Computed values

Sc on top of Ge(111)
functional: r2SCAN meta-GGA
interfacial energy γ: -3.54 J/m^2

C8H12ClCu (space group P-1)
functional: r2SCAN+rVV10
closest C–H contact distance: 1.09 Å
nearest-neighbour C–C distance: 1.25 Å
closest Cu–C contact distance: 1.93 Å
closest Cu–Cl contact distance: 2.26 Å